compound	symmetry	theory	result	observed
C14H6CrO6S	P-1	HSE06	calculated least direct gap 2.26 eV; calculated band gap with spin-orbit coupling 2.25 eV	-
K2AsP2	Fmmm	HSE06	calculated least direct gap 1.14 eV; calculated band gap with spin-orbit coupling 1.14 eV	-
Ca2GeS4	Fddd	HSE06	calculated least direct gap 3.19 eV; calculated band gap with spin-orbit coupling 3.17 eV	-
CuCdAlTe3	Cm	HSE06	calculated least direct gap 1.46 eV; calculated band gap with spin-orbit coupling 1.31 eV	-
BaLaSi4N7	P63mc	HSE06	calculated least direct gap 3.89 eV; calculated band gap with spin-orbit coupling 3.71 eV	-
rocksalt PbTe	-	HSE06	calculated least direct gap 1.19 eV	smallest direct gap = 0.32 eV (rocksalt, 300 K)
NiS2O6F2	P-3	HSE06	calculated least direct gap 6.14 eV	-
Sr2MnGaS5	P1	r²SCAN	calculated least direct gap 0.72 eV	-
Li2ZrN2	P-3m1	HSE06	calculated least direct gap 3.54 eV; calculated band gap with spin-orbit coupling 2.75 eV	-
Bi5Nb3O15	Pnc2	HSE06	calculated least direct gap 2.56 eV; calculated band gap with spin-orbit coupling 2.68 eV; calculated least direct gap with spin-orbit coupling 2.68 eV	-
CdSe	Pa-3	HSE06	calculated least direct gap 0.84 eV; calculated band gap with spin-orbit coupling 0.72 eV	CdSe (P63mc): band gap = 1.7 eV (300 K); CdSe (phase not stated): band gap = 1.74 eV (bulk, direct)
InBS2	R-3m	HSE06	calculated least direct gap 2.31 eV; calculated band gap with spin-orbit coupling 2.18 eV	-
Rb2CO3	P21/c	HSE06	calculated least direct gap 5.31 eV; calculated band gap with spin-orbit coupling 5.31 eV	-
WMo2Se6	P-6m2	HSE06	calculated least direct gap 1.70 eV; calculated band gap with spin-orbit coupling 1.35 eV; calculated least direct gap with spin-orbit coupling 1.38 eV	-
HgWO4	C2/c	HSE06	calculated least direct gap 4.08 eV; calculated band gap with spin-orbit coupling 3.70 eV; calculated least direct gap with spin-orbit coupling 4.02 eV	-
BaAg2SnSe4	Ama2	r²SCAN+rVV10	calculated least direct gap 1.22 eV; calculated band gap with spin-orbit coupling 1.00 eV	BaAg2SnSe4 (orthorhombic, I222): band gap = 1.42 eV